Calculated properties

Li3Lu3As4 [R-3m] by DFT (r2SCAN) → bulk modulus 72 GPa